First-principles data

We ran r2SCAN+rVV10 on cubic LaB6 (111) on an antifluorite Rh2P (111) substrate and found that its work of separation per unit area is 2.08 J m⁻², its shortest interatomic distance across the interface is 2.15 Å and its contact potential difference V_CPD is -0.85 eV.

When cubic CoSi2 (110) on a cubic YPt3 (100) substrate, lattice match 3 is calculated with r2SCAN+rVV10, the work of separation per unit area is 4.11 J m⁻², the shortest interatomic distance across the interface is 2.27 Å and the contact potential difference V_CPD is -0.381 eV.

When trigonal CaMg2Bi2 (0001) on a cubic Rb2PtCl6 (111) substrate is calculated with r2SCAN+rVV10, the work of separation per unit area is 0.728 J m⁻², the shortest interatomic distance across the interface is 2.34 Å and the interface dipole potential is -1.85 eV.

We ran r2SCAN+rVV10 on monoclinic Al2O3 (100) on a tetragonal Pb2ZrTiO6 (110) [perovskite (100)] substrate and found that its work of separation per unit area is 1.94 J m⁻², its shortest interatomic distance across the interface is 1.94 Å and its interface dipole potential is 1.35 eV.

We ran r2SCAN+rVV10 on Fm-3m Al(111) on Cc Ga2S3(010) (remark: this method failed a lab check: work of separation) and found that its work of separation per unit area is 0.687 J m⁻².

We ran r2SCAN+rVV10 on hexagonal Mg (0001) on a hexagonal MoS2 (0001) substrate, lattice match 2 (remark: this method failed a lab check: work of separation) and found that its work of separation per unit area is 0.515 J m⁻².

We ran r2SCAN+rVV10 on orthorhombic Pb3O4 (100) on a cubic AgBr (110) substrate, lattice match 2 and found that its work of separation per unit area is 0.498 J m⁻², its shortest interatomic distance across the interface is 2.23 Å and its interface dipole potential is -0.697 eV.

We ran r2SCAN+rVV10 on R-3c IrF3(10-14) on Fd-3m Lu2Sn2O7(110) and found that its work of separation per unit area is 2.15 J m⁻², its shortest interatomic distance across the interface is 1.99 Å and its interface dipole potential is 1.87 eV.

We ran r2SCAN+rVV10 on rock-salt LiF (100) on an orthorhombic Sr3Sn2O7 (100) substrate and found that its work of separation per unit area is 0.647 J m⁻², its shortest interatomic distance across the interface is 1.88 Å and its interface dipole potential is 0.306 eV.

When C2/c Cu6Sn5(100) on Pa-3 MgTe2(110) is calculated with r2SCAN+rVV10 (remark: this method failed a lab check: work of separation), the work of separation per unit area is 1.02 J m⁻².

We ran r2SCAN+rVV10 on orthorhombic Na2PtO2 (001) on a cubic CaO (100) substrate and found that its work of separation per unit area is 0.61 J m⁻², its shortest interatomic distance across the interface is 2.38 Å and its interface dipole potential is -0.57 eV.

When monoclinic LaTaO4 (100) on a tetragonal CuGaSe2 (110) substrate is calculated with r2SCAN+rVV10, the work of separation per unit area is 0.783 J m⁻², the shortest interatomic distance across the interface is 1.92 Å and the interface dipole potential is -1.61 eV.

We ran r2SCAN+rVV10 on R-3c PrAlO3(11-20) on Pnma GdAlO3(001) and found that its work of separation per unit area is 4.16 J m⁻², its shortest interatomic distance across the interface is 1.87 Å and its interface dipole potential is 0.122 eV.

We ran r2SCAN+rVV10 on orthorhombic ZrTe5 (010) on a cubic NiAl (110) substrate and found that its work of separation per unit area is 0.81 J m⁻², its shortest interatomic distance across the interface is 2.50 Å and its contact potential difference V_CPD is -0.28 eV.

When cubic Lu2O3 (110) on a tetragonal InGaP2 (112) [zincblende (110)] substrate is calculated with r2SCAN+rVV10, the work of separation per unit area is 0.80 J m⁻², the shortest interatomic distance across the interface is 1.92 Å and the interface dipole potential is -1.75 eV.

When Cmcm Sr2Ta2O7(010) on Fd-3m Ge(110), fit 2 is calculated with r2SCAN+rVV10, the work of separation per unit area is 0.428 J m⁻², the shortest interatomic distance across the interface is 2.06 Å and the interface dipole potential is -1.27 eV.

We ran r2SCAN+rVV10 on hexagonal MoS2 (0001) on an orthorhombic Ca3GeO (011) substrate and found that its work of separation per unit area is 0.903 J m⁻² and its shortest interatomic distance across the interface is 2.85 Å.

We ran r2SCAN+rVV10 on fcc Al (111) on an emplectite BiCuS2 (001) substrate, lattice match 2 (remark: this method failed a lab check: work of separation) and found that its work of separation per unit area is 0.881 J m⁻².

We ran r2SCAN+rVV10 on orthorhombic Sr2Ta2O7 (010) on an orthorhombic Sb2Se3 (100) substrate and found that its work of separation per unit area is 0.322 J m⁻², its shortest interatomic distance across the interface is 2.80 Å and its interface dipole potential is 0.148 eV.

When C2 Ni5Ge3(001) on Cm ScAl3N4(010) [wurtzite (11-20)] is calculated with r2SCAN+rVV10 (remark: this method failed a lab check: work of separation), the work of separation per unit area is 1.92 J m⁻².

When cubic GaSb (110) on an orthorhombic CsO (013) substrate, lattice match 3 is calculated with r2SCAN+rVV10, the work of separation per unit area is 0.221 J m⁻², the shortest interatomic distance across the interface is 3.70 Å and the interface dipole potential is 3.02 eV.

When cubic NiAl (110) on a cubic NdB6 (111) substrate is calculated with r2SCAN+rVV10, the work of separation per unit area is 2.02 J m⁻², the shortest interatomic distance across the interface is 2.00 Å and the contact potential difference V_CPD is 0.83 eV.

When R-3m Ge4As2Te7(0001) on P4mm BaTiO3(110) is calculated with r2SCAN+rVV10, the work of separation per unit area is 0.336 J m⁻² and the shortest interatomic distance across the interface is 2.80 Å.

When orthorhombic La3TaO7 (110) on a rhombohedral SnSb2Te4 (0001) substrate is calculated with r2SCAN+rVV10, the work of separation per unit area is 0.339 J m⁻², the shortest interatomic distance across the interface is 2.54 Å and the interface dipole potential is -0.616 eV.

We ran r2SCAN+rVV10 on hexagonal V2AlC (0001) on a tetragonal SrAu2O4 (110) substrate (remark: this method failed a lab check: work of separation) and found that its work of separation per unit area is 6.09 J m⁻².

We ran r2SCAN+rVV10 on cubic AlAs (110) on an orthorhombic TaVO5 (100) substrate and found that its work of separation per unit area is 0.655 J m⁻², its shortest interatomic distance across the interface is 1.80 Å and its interface dipole potential is -0.539 eV.

When P63mc BeO(11-20) on P42/mnm SnO2(100) is calculated with r2SCAN+rVV10, the work of separation per unit area is 0.79 J m⁻², the shortest interatomic distance across the interface is 1.71 Å and the interface dipole potential is -0.40 eV.

We ran r2SCAN+rVV10 on cubic FeSi (100) on a h-YInO3 (10-10) substrate and found that its work of separation per unit area is 2.11 J m⁻², its shortest interatomic distance across the interface is 1.80 Å and its interface dipole potential is 1.68 eV.

When Fm-3m Pt(111) on Pcca BiGaO3(010) is calculated with r2SCAN+rVV10 (remark: this method failed a lab check: work of separation), the work of separation per unit area is 0.706 J m⁻².

When cubic LaZn (100) on a perovskite NdScO3 (101) substrate is calculated with r2SCAN+rVV10 (remark: this method failed a lab check: work of separation), the work of separation per unit area is 1.90 J m⁻².

When tetragonal Ni3P (100) on a rock-salt MgO (100) substrate, lattice match 2 is calculated with r2SCAN+rVV10 (remark: this method failed a lab check: work of separation), the work of separation per unit area is 1.02 J m⁻².

We ran r2SCAN+rVV10 on an In (101) coating on LiF (001) (rock salt structure) (remark: this method failed a lab check: a work of adhesion's change between two substrates) and found that its interface separation energy is 0.290 J m⁻², its work of adhesion Wad (at most 2γ_metal) is 0.291 J m⁻² and its θc is 116 deg.